Calculations on VRh2Pt (P4/mmm) with r2SCAN (remark: doubtful: the average over energy may be far from the value at the Fermi level itself, and can even change the other way) yield a mean density of states in a window of roughly ±0.2 eV centred on E_F of 0.896 states/eV per atom.